First-principles data

Within r2SCAN, Nb6SnSb [Amm2] is found to have a volume of the unit cell of 299.5 Å³ and a number of formula units Z of 2.